According to r²SCAN, the 119Sn Mössbauer spectrum of tetragonal BaPd₄Sn₂ in #140 has an isomer shift (IS) at the Sn site relative to CaSnO₃ or SnO₂ of 1.72 mm/s, a quadrupole splitting ΔE_Q of Sn of 0.79 mm/s, an EFG V_zz (Sn) of -8.92 ×10²¹ V/m² and a quadrupole asymmetry parameter for tin of 0.63.
According to MS2, orthorhombic CoVO₄ in #65 (-2% isotropic strain within the (100) plane) has a calculated electronic band gap of 0.00 eV.
At the r²SCAN level, orthorhombic Ni₅Al₃ in #55 shows a DOS at the Fermi level of 0.51 per eV per atom.
According to PET-MAD-S 1.6 (machine-learned potential), trigonal HfMoSi₃C₅ in #156 has a bulk elastic modulus of 203 GPa.
According to r2SCAN+SOC, tetragonal TaW₂Ru₂ in #139 has an average volume per atom of 15.7 Å^3/atom.
At the HSE06 level, trigonal Li₃UN₃ in #162 shows a calculated electronic band gap of 2.71 eV.
According to r²SCAN, tetragonal CaTa₂Rh₃ in #123 has a DOS at E_F with SOC of 0.88 per eV per atom and a cohesive energy with SOC of 5.94 eV atom⁻¹.
At the PBEsol+DMFT level, tetragonal CoPt₂Cu₅ in #139 shows a largest persistent d-electron local moment in the paramagnet of 1.690 μB and a largest instantaneous d-shell moment m_inst of 1.860 μB.